Computed values

Within DFT (PBEsol), tetragonal IrNi3CuAl5 (space group P4mm) is found to have a unit-cell volume (Z = 1) of 123.0 Å³ and a volume per atom of 12.30 Å³.
orthorhombic Hf2AlGe3 (space group Amm2) was studied in r2SCAN meta-GGA, where its conventional cell volume (Z = 2) equals 211.7 Å³.
Within r2SCAN meta-GGA, tetragonal Y2Ge2SCl (space group P4/nmm) is found to have a volume of the conventional unit cell (12 atoms) of 251.9 Å³ and a volume per atom of 20.99 Å³.
orthorhombic Na2Te2O7 (space group Imma) was studied in r2SCANh, where its cell volume V (44 atoms) equals 541.2 Å³.
Within HSE06 hybrid DFT, tetragonal YZrAs (space group I4/mmm) is found to have a volume of the conventional unit cell of 263.2 Å³ and a number of atoms in the cell of 12.
Within r2SCAN meta-GGA, MnFe4Ni5 (space group P4/m) is found to have a conventional cell volume (10 atoms) of 114.1 Å³ and a volume per atom of 11.41 Å³.
monoclinic ZnSnPSb (space group Cc) was studied in DFT (PBEsol), where its conventional cell volume equals 420.3 Å³ and its number of formula units Z equals 4.
LiMo3AsS5 (space group Cm) was studied in r2SCAN meta-GGA, where its unit cell volume equals 399.2 Å³ and its number of formula units Z equals 2.
cubic TaMn4Ru (space group F-43m) was studied in PET-OMat-S (machine-learned potential), where its volume of the unit cell (24 atoms) equals 297.6 Å³ and its volume per atom equals 12.40 Å³.
orthorhombic Si2GeC (space group Ama2) was studied in DFT (PBE), where its unit-cell volume (16 atoms) equals 250.9 Å³.
rhombohedral LiSbO3 (space group R-3) was studied in r2SCAN meta-GGA, where its conventional cell volume (hexagonal axes, Z = 6) equals 339.6 Å³.
Within r2SCAN+D3(BJ), trigonal S (space group P3_221) is found to have a unit cell volume of 214.5 Å³ and a number of atoms in the cell of 9.
LiYAgP2 (space group Pmmm) was studied in vdW-DF-cx, where its unit-cell volume (5 atoms) equals 86.19 Å³.
Within PET-MAD-S 1.6 (machine-learned potential), orthorhombic InGa4P3As2 (space group Imm2) is found to have a unit-cell volume (20 atoms) of 446.0 Å³.
rhombohedral Au2InSn (space group R3m) was studied in DFT (PBEsol), where its unit cell volume (hexagonal axes) equals 270.5 Å³, its number of atoms in the cell equals 12 and its volume per atom equals 22.54 Å³.
Within PET-OMat-S (machine-learned potential), orthorhombic Ni2GeSi (space group Pmc2_1) is found to have a conventional cell volume of 103.1 Å³ and a number of atoms in the cell of 8.